1. Nb1 Ta1 Ti1 W1 [F-43m, #216]: r²SCAN Ti 3d PDOS per atom integrated over occupied states 2.9, centre of gravity of the occupied Ti 3d states with respect to the Fermi energy -1.31 eV, Ta 5d PDOS per atom integrated over occupied states 4.0, centre of gravity of the occupied Ta 5d states with respect to the Fermi energy -1.83 eV, Nb 4d PDOS per atom integrated over occupied states 4.3, centre of gravity of the occupied Nb 4d states with respect to the Fermi energy -1.88 eV
2. RbLiBr2 [Immm]: HSE06 calculated energy gap 5.41 eV
3. B4 Ni5 Sc2 [C2, #5]: r²SCAN scandium 3d density of states at the Fermi energy per eV per scandium atom 0.90, nickel 3d density of states at the Fermi energy per eV per nickel atom 0.61, boron 2p density of states at the Fermi energy per eV per boron atom 0.31
4. Sr6IrPd [C2/m]: r2SCAN+rVV10 incompressibility 18 GPa
5. η-Fe₅Si₃: r²SCAN ΔHf -0.24 eV/atom; vs experiment: formation enthalpy = -244.8 kJ/mol
6. Cs2LiCmCl6 [Fm-3m]: r2SCAN+rVV10 highest-frequency Cl NQR line 3.65 MHz
7. O6 Sb2 W1 [P-1, #2], Sb antisite on the W site, crystallographic site 2i, (x, y, z) = (0.27, 0.77, -0.0): HSE06 (remark: further charges may be stable) (-/0) thermodynamic transition level above the valence band edge 0.37 eV, (-/0) thermodynamic transition level below the conduction band edge 2.07 eV
8. Al2 Fe1 Rh4 Zn1 [P4/mmm, #123]: r²SCAN imaginary part of the interband dielectric function at 0.5 eV 16, imaginary part of the interband dielectric function at 0.75 eV 25, imaginary part of the interband dielectric function at 1 eV 20, imaginary part of the interband dielectric function at 1.25 eV 24, imaginary part of the interband dielectric function at 1.5 eV 24, imaginary part of the interband dielectric function at 2 eV 24
9. LiCrSnS4 [Imma], at 600 K: r²SCAN frequency below which phonons contribute 50% of κL 51 cm⁻¹, frequency below which phonons contribute 90% of κL 152 cm⁻¹
10. Au2 La1 O4 Sc1 [C2/m, #12]: GW (G₀W₀@r2SCAN) calculated min. direct gap 3.645 eV
11. C₁₇H₂₀F₂N₄O₃S [P1, #1]: r2SCAN+rVV10 N 2p PDOS per atom integrated over occupied states 3.5, band center ε_2p − E_VBM of occupied N states -4.60 eV, S 3p PDOS per atom integrated over occupied states 1.4, band center ε_3p − E_VBM of occupied S states -7.90 eV, F 2p PDOS per atom integrated over occupied states 5.2, band center ε_2p − E_VBM of occupied F states -6.68 eV
12. La1 Mg4 [I4/m, #87]: MS1 electronic DOS in a window of about ±0.2 eV centered on the Fermi energy 0.447 states/eV per atom
13. distrontium cerium oxide [Pbam, #55], T/K = 600: r²SCAN lattice thermal conductivity (kL) 3.1 W/m-K, isotope-pure lattice thermal conductivity (LTC) 3.1 W/m-K, lattice contribution to the thermal conductivity with 100 nm grains 2.5 W/m-K, lattice contribution to the thermal diffusivity 1.3 mm²/s, volumetric specific heat at constant volume 2.44 MJ/(m³ K), Cv-weighted anharmonic phonon linewidth as % of frequency 5.3
14. Au2 Ti1 [I4/mmm, #139], uniaxial [100] strain of +0.8%: PBEsol frequency of the lowest Γ-point optical mode (negative values denote imaginary frequencies) 119.4 cm⁻¹
15. BaMg2Zn2 [I4/mmm]: PBEsol ΔHf -0.13 eV/atom
16. cubic Cu₃B₇O₁₃I boracite: r2SCAN+U E above hull 12 meV/atom, ρ_calc 4.61 g/cm^3, formation energy E_f calculated with spin–orbit coupling (SOC) -2.142 eV/atom; vs experiment: density = 4.608 g/cm³ (cubic boracite, X-ray density, X-ray diffraction)